TiFeCo2Ir2Ga2 (space group P-4m2) by r2SCAN → highest pure quadrupole resonance frequency of cobalt 0.778 MHz
Sr2Sc2Si2O (space group I4/mmm) by r2SCAN → highest pure quadrupole resonance frequency of oxygen 0.072 MHz
KYRuH6 (space group F-43m) by r2SCAN → highest pure quadrupole resonance frequency of hydrogen 0.045 MHz